Calculated properties

According to PET-OMat-S (machine-learned potential), Ni₃AgCuIn in P6̄m2 has a unit cell volume (6 atoms) of 83.15 Å³ and a volume per atom of 13.86 Å³.

At the LDA level, NiAgBi₂ in P3̄m1 shows a conventional cell volume of 86.16 Å³, a number of formula units Z of 1 and a volume per atom of 21.54 Å³.

At the SevenNet-l3i5 (machine-learned potential) level, CoNi₃Au₃In₃ in P3m1 shows a cell volume V (Z = 1) of 174.0 Å³.

According to WC, RbK₂LaBr₆ in R3 has a unit cell volume (hexagonal axes) of 1203 Å³ and a number of atoms in the cell of 30.

According to GGA-PBEsol, Cu₂ZnSiO₄ in C2/m has a cell volume of 165.2 Å³ and a number of formula units Z of 2.

At the r²SCAN level, Ca8Mg2Ga in C2/m shows a volume of the conventional unit cell (22 atoms) of 773.5 Å³.

According to vdW-DF-C09, ferroelectric lithium niobate in R3c has a unit cell volume (hexagonal axes, Z = 6) of 317.7 Å³.

According to AM05, L12 Pd₃Sn has a unit cell volume of 62.48 Å³ and a number of formula units Z of 1.

At the r²SCAN level, dinickel germanide in P4/nmm shows a volume of the unit cell (6 atoms) of 72.60 Å³.

At the MACE-MPA-0 (machine-learned potential) level, FeCo₂Al₃ in P4/mmm shows a unit cell volume (Z = 1) of 69.37 Å³.

According to MACE-MPA-0 (machine-learned potential), KAlHfTiO₆ in F4̄3m has a volume of the unit cell of 512.0 Å³ and a number of atoms in the cell of 40.

At the WC level, Mn₅Fe₄Rh in P4/mmm shows a conventional cell volume of 113.4 Å³ and a number of atoms in the cell of 10.

At the r2SCAN+rVV10 level, SbICl₄ in P1 shows a volume of the conventional unit cell (Z = 1) of 204.7 Å³.

According to r²SCAN, KGaH in C2/m has a unit-cell volume of 259.7 Å³ and a number of formula units Z of 4.

According to PET-OMat-S (machine-learned potential), TaNb₃C₅ in Cm has a volume of the unit cell (18 atoms) of 220.2 Å³ and a volume per atom of 12.23 Å³.

At the r2SCAN+rVV10 level, KFeH₄P₄O₁₄ in P1̄ shows a cell volume (24 atoms) of 268.8 Å³.